{"formula": "cubic Li4Be3As3O12Cl", "sg": "P-43n", "xc": "r2SCAN meta-GGA", "energy above the ground-state hull [meV/atom]": 0.0, "cohesive energy per atom [eV atom⁻¹]": 4.83, "calculated density [g cm⁻³]": 3.03}